Computed values

r²SCAN run on Mg3Pt12Zn (P4/mmm, no. 123) finished: perceptual lightness L* = 85, a* (CIELAB colour) = -4, CIELAB b* (+ yellow, − blue) = 0.00, CIELAB chroma C* = 4
r2SCAN+U run on Sr3Mn2MoO9 (P-3m1) finished: perceptual lightness L* = 48, a* (CIELAB colour) = 8, CIELAB b* (+ yellow, − blue) = 1, CIELAB chroma C* = 8
r²SCAN run on RhPdPt2 (P4/mmm, no. 123) finished: perceptual lightness L* = 90, a* (CIELAB colour) = -1, CIELAB b* (+ yellow, − blue) = 3, CIELAB chroma C* = 3
r²SCAN run on Ga5Al3 (C2/m, no. 12) finished: perceptual lightness L* = 98, a* (CIELAB colour) = 0.00, CIELAB b* (+ yellow, − blue) = 0.00, CIELAB chroma C* = 0.00
r²SCAN run on LaRh2SnP (P4/nmm, no. 129) finished: perceptual lightness L* = 73, a* (CIELAB colour) = 1, CIELAB b* (+ yellow, − blue) = 1, CIELAB chroma C* = 1
r²SCAN run on Mg4Pt2AlGe (P-6m2, no. 187) finished: perceptual lightness L* = 78, a* (CIELAB colour) = 1, CIELAB b* (+ yellow, − blue) = 6, CIELAB chroma C* = 6
r²SCAN run on Zr2InSb2 (P4/mbm, no. 127) finished: perceptual lightness L* = 74, a* (CIELAB colour) = 4, CIELAB b* (+ yellow, − blue) = -1, CIELAB chroma C* = 4
r²SCAN run on Ca6Zn16N (Im-3m, no. 229) finished: perceptual lightness L* = 86, a* (CIELAB colour) = 0.00, CIELAB b* (+ yellow, − blue) = 0.00, CIELAB chroma C* = 0.00
r²SCAN run on Sc2AlSi2 (C2/m, no. 12) finished: perceptual lightness L* = 77, a* (CIELAB colour) = 0.00, CIELAB b* (+ yellow, − blue) = 1, CIELAB chroma C* = 1
r²SCAN run on WN (Cm, no. 8) finished: perceptual lightness L* = 72, a* (CIELAB colour) = -1, CIELAB b* (+ yellow, − blue) = -1, CIELAB chroma C* = 2
r²SCAN run on Sc5Rh4Sn (P4/mmm, no. 123) finished: perceptual lightness L* = 75, a* (CIELAB colour) = 3, CIELAB b* (+ yellow, − blue) = 11, CIELAB chroma C* = 11
r2SCAN+rVV10 run on SnTeI6 (C2/m, no. 12) finished: perceptual lightness L* = 71, a* (CIELAB colour) = -1, CIELAB b* (+ yellow, − blue) = -4, CIELAB chroma C* = 4